DFT results

formula, space group, case, functional, isotropic Migdal–Eliashberg critical temperature [K]
Ni2PdZr2, "Immm, orthorhombic", spin-orbit: if heavy, isotropic Eliashberg theory in r²SCAN, 3.3
C2NbZr, "R-3m, rhombohedral", spin-orbit: if heavy, isotropic Eliashberg theory in r²SCAN, 6.6
In3O, P-3m1, -, isotropic Eliashberg theory in r²SCAN, 2.9